Q: What does r2SCAN give for α-lithium iodate?
A: The lattice constant a is 5.476 Å and the lattice constant c is 5.144 Å.
In experiments on it, a = 5.48, c = 5.17 Å (E2_3).